Simulation summary

1. ScMg3Al4B16 in P6/mmm, no. 191, (0001) surface plane: DFT-r2SCAN work function 3.03 eV
2. CoPd, (0001) surface slab, ~8 Å slab cut parallel to {111} of the cubic parent structure, with Ru occupying the outermost Pd sites: DFT-r2SCAN (remark: doubtful) work function 5.31 eV
3. V3Ru4Si in R-3m, no. 166, (11-20) surface plane: DFT-r2SCAN work function 4.64 eV
4. CuZn3Ga in Cmcm, no. 63, (110) surface plane, film 8.1 angstroms in thickness: DFT-r2SCAN work function 4.30 eV
5. Hf3Cu4Si2 in P-62m, no. 189, (10-10) surface plane, film 10.8 angstroms in thickness: r2SCAN+SOC work function 3.51 eV
6. NbRh3 in Pm-3m, no. 221, (211) surface plane: DFT-r2SCAN work function 4.43 eV
7. CaMg2Zn9 in C2/m, no. 12, (100) surface plane, film 4.2 angstroms in thickness: DFT-HSE06 work function 3.92 eV
8. Sr3Ir4Sn4 in I-43m, no. 217, (110) surface plane, terminated by half a plane of Sr, with Sn beneath: DFT-r2SCAN work function 2.58 eV
9. Ca3Au2Bi in P-3m1, (0001) surface: r2SCAN+rVV10 work function 2.81 eV
10. EuNiGe3 in I4mm, no. 107, (100) surface plane, film 6.4 angstroms in thickness: DFT-r2SCAN work function 4.01 eV
11. CuTiGe in P63mc, (11-20) surface, 6.1 Å film: r2SCAN+SOC work function 4.52 eV
12. Zr21S8 in I4/m, no. 87, (110) surface plane, S-terminated, with Zr beneath: DFT-r2SCAN work function 3.87 eV
13. Ni5Ge3 in C2/c, no. 15, (001) surface plane, terminated by half a plane of Ge, with Ni beneath: DFT-r2SCAN work function 4.79 eV
14. Co5Al6 in Immm, no. 71, (101) surface plane, non-spin-polarized: DFT-PBEsol work function 4.30 eV
15. ZrMo3C2N2 in C2/m, (010) surface, 5.9 Å film: DFT-PBEsol work function 3.70 eV
16. Ti2GeC MAX phase in P63/mmc, (10-11) surface, ending in Ge over Ti and C: DFT-r2SCAN work function 4.13 eV
17. Sn4Te5 in P-3m1, no. 164, (10-10) surface plane, Sn2Te-terminated, with SnTe2 beneath: r2SCAN+rVV10 work function 4.59 eV
18. ScCo3Si2 in P6/mmm, (0001) surface, ending in ScSi2 over 3 Co: DFT-r2SCAN work function 4.65 eV
19. Rh3In6Te in Fmm2, (010) surface: DFT-r2SCAN work function 4.09 eV
20. MgAg8Sn2 in C2/m, (110) surface, 7.9 Å film: HSE12s work function 4.15 eV
21. Au3Ag2Sn3 in P63/mcm, (11-20) surface, 8.2 Å film: HISS (remark: doubtful: the cells may differ in a second way, such as a distortion that only some of them made, so their differences needn't come from the stated change) work function 4.63 eV
22. ReMn2B in Cmcm, no. 63, (170) surface plane: DFT-r2SCAN work function 4.43 eV
23. TaNiGa in F-43m, no. 216, (100) surface plane, TaGa-terminated, with Ni beneath: DFT-r2SCAN work function 4.26 eV
24. SrPt4Ag in F-43m, no. 216, (100) surface plane, terminated by half a plane of Ag, with 2 Pt beneath: DFT-r2SCAN work function 4.59 eV